DFT results

Crystal  Symmetry  Method  Result
NiCrTiS4  Imma  DFT (r2SCAN)  volume of the unit cell (28 atoms) 479.4 Å³; volume per atom 17.12 Å³
tetragonal Mg2 Sc1 Si2  P4/mmm  DFT (r2SCAN)  volume of the unit cell (Z = 1) 95.10 Å³
hexagonal Te1 Zn1  P6_3mc  Stillinger-Weber (force field)  volume of the unit cell 454.2 Å³; number of formula units Z 8
orthorhombic Nb2 Si1 Sn2 Zr3  Ima2  DFT (r2SCAN)  volume of the unit cell 636.8 Å³; number of formula units Z 4
triclinic CaGe2O5  -  hybrid DFT (HSE06)  volume of the unit cell (16 atoms) 182.9 Å³
tetragonal Cu2 O4 Pd1  I4_1/a  DFT-LDA  volume of the unit cell 275.0 Å³; number of formula units Z 4
tetragonal Cs1 In1 O2  I-42d  r2SCAN+rVV10  volume of the unit cell (Z = 4) 328.2 Å³
rhombohedral Li1 N3  R-3m  PET-OMAD-S (machine-learned potential)  volume of the unit cell (hexagonal axes, Z = 3) 129.9 Å³
Rb3Ge3Br2ClI6  Cm  MACE-MPA-0 (machine-learned potential)  volume of the unit cell 1277 Å³; number of formula units Z 2; volume per atom 42.56 Å³
rhombohedral Al3 As2 In1 Sb2  R3m  PET-OMAD-S (machine-learned potential)  volume of the unit cell (hexagonal axes) 655.5 Å³; number of atoms in the cell 24
tetragonal In1 Li1 O1  P4/mmm  revPBE+D3(BJ)  volume of the unit cell 39.69 Å³; number of formula units Z 1; volume per atom 13.23 Å³
CaSe  P63/mmc  SevenNet-l3i5 (machine-learned potential)  volume of the unit cell 108.0 Å³; number of atoms in the cell 4
tetragonal Hf1 O3 Pb1  P4mm  DFT (PBE)  volume of the unit cell 73.20 Å³; number of atoms in the cell 5
trigonal C4 Hf3 Ta3  P3m1  MACE-MPA-0 (machine-learned potential)  volume of the unit cell 141.4 Å³; number of formula units Z 1
rhombohedral Ag1 O3 P1  R3m  rev-vdW-DF2  volume of the unit cell (hexagonal axes, Z = 3) 205.1 Å³
monoclinic O4 Sr1  P2/m  r2SCAN+D3(BJ)  volume of the unit cell (Z = 1) 73.08 Å³
trigonal Hf2 S1 Se2 Te1  P3m1  BEEF-vdW  volume of the unit cell 167.6 Å³; number of formula units Z 1
monoclinic As2 Au1 Li1  C2/m  DFT (PBEsol)  volume of the unit cell (Z = 2) 161.4 Å³
orthorhombic Li1 Si1  Immm  DFT (PBEsol)  volume of the unit cell 142.6 Å³; number of formula units Z 4
rhombohedral As2 Ga4 P1 Sb1  R3m  DFT-LDA  volume of the unit cell (hexagonal axes) 550.3 Å³; number of atoms in the cell 24; volume per atom 22.93 Å³
trigonal C2 K2 Pt1  P-3m1  r2SCAN+rVV10  volume of the unit cell (5 atoms) 116.0 Å³
trigonal Cd1 Mg2 Se6 Zn3  P3m1  DFT (r2SCAN)  volume of the unit cell (Z = 1) 298.7 Å³; volume per atom 24.89 Å³
Mo4Mn3  P6/mmm  DFT (r2SCAN)  volume of the unit cell (Z = 1) 100.2 Å³; volume per atom 14.32 Å³
hexagonal Be1 Ge1 Sr1  P6_3/mmc  DFT (r2SCAN)  volume of the unit cell (6 atoms) 132.1 Å³; volume per atom 22.02 Å³
monoclinic Ni1 Pd1 Sn2  P2_1/m  DFT (PBEsol)  volume of the unit cell (Z = 2) 138.8 Å³
cubic Si7 Sn1  P-43m  SCAN  volume of the unit cell 172.7 Å³; number of formula units Z 1
AgO4I  I-42m  PET-OMAD-S+D3(BJ) (machine-learned potential)  volume of the unit cell (Z = 2) 181.9 Å³
PtAgCuAl5  P3m1  OFR2  volume of the unit cell (Z = 1) 124.7 Å³
monoclinic Te3 Y2  P2/m  rev-vdW-DF2  volume of the unit cell 682.6 Å³; number of formula units Z 4
orthorhombic Mo2C  -  BLYP  volume of the unit cell (Z = 4) 156.0 Å³
orthorhombic Hf2 Mn2 N1  Cmmm  PET-OMat-S (machine-learned potential)  volume of the unit cell (10 atoms) 139.2 Å³; volume per atom 13.92 Å³
orthorhombic Au2 Nb1 W1  Pmmm  DFT (PBEsol)  volume of the unit cell 65.73 Å³; number of formula units Z 1